[PBE+U] BaBi2Ni2O7 (R32): cell volume V (hexagonal axes, Z = 3) = 681.1 Å³
[GGA-PBE] rhombohedral lanthanum gallate: cell volume V (hexagonal axes, 30 atoms) = 365.7 Å³, volume per atom = 12.19 Å³
[MACE-MPA-0+D3(BJ) (machine-learned potential)] W4S7Se (No. 8): unit cell volume = 435.8 Å³, number of formula units Z = 2, volume per atom = 18.16 Å³
[rev-vdW-DF2] WTe2 (Pmn21): unit cell volume (12 atoms) = 323.1 Å³
[r²SCAN] CaPtO2 (No. 123): volume of the conventional unit cell (Z = 1) = 52.04 Å³
[rev-vdW-DF2] CdSnSe2 (P4/nmm): volume of the unit cell = 214.8 Å³, number of formula units Z = 2
[r²SCAN+D3(BJ)] AsCl2Br (No. 1): cell volume V = 126.7 Å³, number of formula units Z = 1, volume per atom = 31.67 Å³
[GFN1-xTB (tight binding)] ScB3N4 (No. 8): volume of the conventional unit cell (16 atoms) = 130.8 Å³
[PET-OMat-S (machine-learned potential)] Mg10CdPb (No. 189): volume of the conventional unit cell (Z = 1) = 277.8 Å³
[r²SCAN] Sc6Zn5Ge (No. 65): cell volume V = 441.8 Å³, number of atoms in the cell = 24
[r²SCAN+rVV10] C24H30Ho2O18P6 (No. 2): conventional cell volume (Z = 1) = 811.2 Å³
[HSE06] Pr2ScNbO7 (No. 74): volume of the conventional unit cell = 595.3 Å³, number of atoms in the cell = 44, volume per atom = 13.53 Å³
[r²SCAN+rVV10] bismuth zinc oxyborate (No. 113): conventional cell volume (Z = 2) = 273.4 Å³, volume per atom = 11.39 Å³
[GGA-PBEsol] tantala (No. 12) (remark: doubtful): volume of the unit cell = 250.9 Å³, number of atoms in the cell = 14
[SevenNet-l3i5 (machine-learned potential)] neodymium antimonide (No. 139): unit cell volume (4 atoms) = 131.2 Å³
[PET-MAD-S 1.6+D3(BJ) (machine-learned potential)] vacancy-ordered double perovskite Rb2SnCl6 (Fm-3m): cell volume V = 1010 Å³, number of atoms in the cell = 36
[r²SCAN] Sr2Zn3Al (No. 8): unit cell volume = 288.8 Å³, number of formula units Z = 2, volume per atom = 24.07 Å³
[LDA] Pb3SnSe2S2 (No. 12): unit cell volume (16 atoms) = 413.0 Å³
[r²SCANh] ZIS (No. 82): unit-cell volume = 338.1 Å³, number of formula units Z = 2
[r²SCAN] AgBi3O6 (No. 10): unit cell volume = 153.1 Å³, number of formula units Z = 1, volume per atom = 15.31 Å³
[MACE-MPA-0 (machine-learned potential)] Ag5In (No. 189): unit cell volume = 112.1 Å³, number of atoms in the cell = 6, volume per atom = 18.68 Å³
[r²SCAN] KAg3F6 (Cmmm): unit cell volume = 331.2 Å³, number of formula units Z = 2, volume per atom = 16.56 Å³
[r²SCAN] Sm4Ni6Si6I (No. 115): volume of the unit cell (Z = 1) = 308.7 Å³
[r²SCAN+U+rVV10] Co2Sb2O5 (Pmn21): volume of the conventional unit cell (Z = 2) = 248.8 Å³, volume per atom = 13.82 Å³